At the DFT-r2SCAN level, FeNi$_4$Pt (space group No. 65) shows a volume dependence of the magnetic moment, ∂ln m/∂ln V of 0.55 and a bulk modulus of 216 GPa. At the DFT-r2SCAN level, CrMnB$_4$ (space group No. 191) shows a volume dependence of the magnetic moment, ∂ln m/∂ln V of 1.35 and a bulk modulus of 200 GPa. According to r²SCAN+rVV10, FeVSe$_2$ (space group No. 115) has a volume dependence of the magnetic moment, ∂ln m/∂ln V of 0.48 and a bulk modulus of 26.3 GPa. According to DFT-r2SCAN, Ag$_4$InF$_8$ (space group No. 166) has a volume dependence of the magnetic moment, ∂ln m/∂ln V of 0.02 and a bulk modulus of 24.8 GPa. At the DFT-r2SCAN level, DyMn$_2$ (space group No. 63) (remark: 4f moments left out) shows a volume dependence of the magnetic moment, ∂ln m/∂ln V of 0.74 and a bulk modulus of 54.5 GPa. As measured, DyMn2 (C15, Fd-3m) has a bulk modulus of 63.2 GPa. At the DFT-r2SCAN level, Ni$_9$Al$_2$Te (space group No. 123) shows a volume dependence of the magnetic moment, ∂ln m/∂ln V of 3.42 and a bulk modulus of 188 GPa. At the DFT-r2SCAN level, FeCo$_5$Pt$_6$ (space group No. 71) shows a volume dependence of the magnetic moment, ∂ln m/∂ln V of 0.29 and a bulk modulus of 218 GPa. According to DFT-r2SCAN, CuMnTiS$_4$ (space group No. 74) has a volume dependence of the magnetic moment, ∂ln m/∂ln V of 0.57 and a bulk modulus of 87.6 GPa. According to DFT-r2SCAN, Fe$_2$Ni$_9$Zn (space group No. 123) has a volume dependence of the magnetic moment, ∂ln m/∂ln V of 0.46 and a bulk modulus of 206 GPa. According to DFT-r2SCAN, CaLaIrO$_6$ (space group No. 163) has a volume dependence of the magnetic moment, ∂ln m/∂ln V of 0.02 and a bulk modulus of 103 GPa. According to DFT-r2SCAN, La$_8$ScIn$_2$ (space group No. 71) has a volume dependence of the magnetic moment, ∂ln m/∂ln V of 3.11 and a bulk modulus of 34.5 GPa. At the r²SCAN+U level, rhombohedral Ba4YMn3O12 (space group R-3m) shows a volume dependence of the magnetic moment, ∂ln m/∂ln V of 0.54 and a bulk modulus of 117 GPa.